Simulation summary

MACE-MPA-0 (machine-learned potential) predicts that BaGaSnH in P3m1 has a unit cell volume (Z = 1) of 97.30 Å³.